DFT results

compound  symmetry  functional  result
Eu2I3Br  P3m1  r2SCAN+rVV10  mean Bader basin volume (Eu) 22.0 Å³; mean Bader basin volume (I) 53.0 Å³; mean Bader basin volume (Br) 41.7 Å³
Ba5TiN4F2  Amm2  r2SCAN  mean Bader basin volume (Ba) 26.6 Å³; mean Bader basin volume (Ti) 9.2 Å³; mean Bader basin volume (N) 19.7 Å³; mean Bader basin volume (F) 15.8 Å³
Ga2AuCuTe4  I-4, tetragonal  r2SCAN+rVV10  mean Bader basin volume (Cu) 16.9 Å³; mean Bader basin volume (Au) 28.6 Å³; mean Bader basin volume (Ga) 18.3 Å³; mean Bader basin volume (Te) 35.9 Å³
Al12InMg16  I-43m, cubic  r2SCAN  mean Bader basin volume (Mg) 8.5 Å³; mean Bader basin volume (In) 25.1 Å³; mean Bader basin volume (Al) 34.7 Å³